Simulation summary

At the DFT-r2SCAN level, Sc2Ni3Si (P63/mmc) shows a plasma energy of 3.06 eV, a vF,rms of 3.35 ×10⁵ m/s, a figure of merit ρ0λ of 19.4 ×10⁻¹⁶ Ω m², a smallest intraband plasma frequency of 2.41 eV, a Drude plasma energy (maximum over directions) of 4.05 eV and a ρ0λ along the best axis of 13.3 ×10⁻¹⁶ Ω m². According to DFT-r2SCAN, Ba2Ca3InAl5 (P-6m2) has a plasma energy of 2.53 eV, a vF,rms of 3.69 ×10⁵ m/s, a figure of merit ρ0λ of 30.9 ×10⁻¹⁶ Ω m², a smallest intraband plasma frequency of 2.43 eV, a Drude plasma energy (maximum over directions) of 2.58 eV and a ρ0λ along the best axis of 29.8 ×10⁻¹⁶ Ω m². According to DFT-r2SCAN, LaSi3 (#194) has a plasma energy of 6.24 eV, a vF,rms of 9.16 ×10⁵ m/s, a figure of merit ρ0λ of 12.4 ×10⁻¹⁶ Ω m², a smallest intraband plasma frequency of 3.93 eV, a Drude plasma energy (maximum over directions) of 9.27 eV and a ρ0λ along the best axis of 6.19 ×10⁻¹⁶ Ω m². At the DFT-r2SCAN level, ordered Zr0.5Ti1.5Ni (#12) shows a plasma energy of 2.05 eV, a vF,rms of 1.75 ×10⁵ m/s, a figure of merit ρ0λ of 22.2 ×10⁻¹⁶ Ω m², a smallest intraband plasma frequency of 1.90 eV, a Drude plasma energy (maximum over directions) of 2.31 eV and a ρ0λ along the best axis of 18.0 ×10⁻¹⁶ Ω m². According to r2SCAN+rVV10, Y2NiSb4 (P-4m2) has a plasma energy of 3.75 eV, a vF,rms of 5.66 ×10⁵ m/s, a figure of merit ρ0λ of 20.7 ×10⁻¹⁶ Ω m², a smallest intraband plasma frequency of 1.65 eV, a Drude plasma energy (maximum over directions) of 4.44 eV and a ρ0λ along the best axis of 15.0 ×10⁻¹⁶ Ω m². According to DFT-r2SCAN, Zr5Fe4Ag (P4/mmm) has a plasma energy of 3.24 eV, a vF,rms of 3.58 ×10⁵ m/s, a figure of merit ρ0λ of 18.0 ×10⁻¹⁶ Ω m², a smallest intraband plasma frequency of 1.95 eV, a Drude plasma energy (maximum over directions) of 3.72 eV and a ρ0λ along the best axis of 13.8 ×10⁻¹⁶ Ω m². According to DFT-r2SCAN, Pd6AuSn (#123) has a plasma energy of 4.71 eV, a vF,rms of 4.49 ×10⁵ m/s, a figure of merit ρ0λ of 11.1 ×10⁻¹⁶ Ω m², a smallest intraband plasma frequency of 4.65 eV, a Drude plasma energy (maximum over directions) of 4.74 eV and a ρ0λ along the best axis of 10.5 ×10⁻¹⁶ Ω m². According to DFT-r2SCAN, Zr2PTe (#194) has a plasma energy of 3.99 eV, a vF,rms of 5.92 ×10⁵ m/s, a figure of merit ρ0λ of 18.6 ×10⁻¹⁶ Ω m², a smallest intraband plasma frequency of 2.85 eV, a Drude plasma energy (maximum over directions) of 4.46 eV and a ρ0λ along the best axis of 15.1 ×10⁻¹⁶ Ω m².